[DFT (r2SCAN)] Sr3Mg2Ga9 [Immm]: E_hull = 48 meV per atom, atomisation energy per atom = 2.88 eV/atom, electronic density of states at the Fermi level N(E_F) = 0.33 per eV per atom, bare Sommerfeld coefficient = 11.1 mJ/(mol K²), volumetric mass density = 5.16 g/cm³
[DFT (r2SCAN)] YCoBC [P4/nmm]: E_hull = 61 meV per atom, atomisation energy per atom = 6.10 eV/atom, electronic density of states at the Fermi level N(E_F) = 0.52 per eV per atom, bare Sommerfeld coefficient = 4.92 mJ/(mol K²), volumetric mass density = 5.84 g/cm³